Hg2PdPuO6 in C2/m by HSE06 -> calculated bandgap 2.00 eV
Co3GaMg2 in R-3m, No. 166 by MN15-L -> calculated bandgap 0.00 eV
Br6Tl2W in Fm-3m, No. 225 by HSE06 -> calculated bandgap 0.00 eV
CaLu2SbN in P4/mmm, on the lattice of CaLa2SbN by SG4 -> calculated bandgap 0.00 eV
NbO6SbSr in Cm, No. 8, same cell size and shape as BaNbSbO6 by DD-r2SCANH -> calculated bandgap 5.82 eV
SbScSe3 in R3m, No. 160 by HSE06 -> calculated bandgap 1.10 eV
Rb2W3O9(TeO3) in P31c by r2SCAN -> calculated bandgap 3.22 eV
Cs2F7Pu2 in Cmmm, No. 65 by HSE06 -> calculated bandgap 0.00 eV
Li2NpO4 in Imma, No. 74 by r2SCAN -> calculated bandgap 1.49 eV
C16H12BrClO2S in P-1 by r2SCAN+rVV10 -> calculated bandgap 3.37 eV
CdO2Sn in Pmm2, No. 25, at 16 GPa by HSE06+D3(BJ) -> calculated bandgap 0.00 eV
GaGe2In2S6Sc in C2, No. 5 by TM -> calculated bandgap 0.40 eV
BaEuFe2O5 in P4/mmm, No. 123 by HSE06 -> calculated bandgap 0.00 eV
ordered Ga0.875Al0.125Te0.25Se0.75 in P3m1, No. 156, at 2 GPa by HSE06+D3 -> calculated bandgap 1.30 eV
Ag2ThF6 in Immm by HSE06 -> calculated bandgap 4.29 eV
C4Hf4MoN2Nb in C2, No. 5 by HISS+SOC -> calculated bandgap 0.00 eV
Sb2S3, sheet, +1.6% uniaxial strain along a shortest lattice vector, other dimensions held by HSE06@PBE -> calculated bandgap 1.91 eV
MnNi8Sc3 in R3m, No. 160 by r2SCAN -> calculated bandgap 0.00 eV
As3B5InP3 in Cm, No. 8 by r2SCAN -> calculated bandgap 0.00 eV
GaSb in P2/m, No. 10 by LDA (VWN) -> calculated bandgap 0.00 eV; vs observed: GaSb (F-43m): band gap 0.68 eV (300 K)
BaCa2O8V2 in R-3, No. 148 by HSE06 -> calculated bandgap 5.39 eV
Ba2O16Te7 in C2, No. 5 by PBE0 -> calculated bandgap 4.67 eV
Mn2H2I7 in P1 by HSE06 -> calculated bandgap 0.20 eV
AsK3Se11Ta2 in Cc, No. 9, using the r2SCAN-rVV10 relaxed structure by r2SCAN with spin-orbit coupling -> calculated bandgap 1.42 eV